First-principles data

Q: What does r²SCAN+SOC give for electrons in BiAlO3 (Pcca)?
A: The Seebeck coefficient S at T = 900 K and doping concentration 1e+18 cm⁻³ is -533 μV K⁻¹, the Seebeck coefficient S at T = 900 K and doping concentration 1e+19 cm⁻³ is -336 μV K⁻¹ and the Seebeck coefficient S at T = 900 K and doping concentration 1e+20 cm⁻³ is -156 μV K⁻¹.

Task: estimate the r²SCAN+SOC result for p-type conduction in Ag3VSe3S (R3m, No. 160) (remark: The undoped crystal's own electrons and holes change the coefficient by 10 μV/K or more up to 10¹⁸ per cm³ at 600 K and up to 10¹⁹ at 900 K, and the second set's often at heavier doping and lower temperature too. Those values hang on the gap, and on giving electrons and holes the same relaxation time. r2SCAN usually makes a gap too narrow. HSE06 gives these bands a gap of 1.53 eV).
Answer: Seebeck coefficient S at T = 900 K and doping concentration 1e+18 cm⁻³ 410 μV K⁻¹, Seebeck coefficient S at T = 900 K and doping concentration 1e+19 cm⁻³ 447 μV K⁻¹, Seebeck coefficient S at T = 900 K and doping concentration 1e+20 cm⁻³ 325 μV K⁻¹ and Seebeck coefficient S at T = 900 K and doping concentration 1e+21 cm⁻³ 144 μV K⁻¹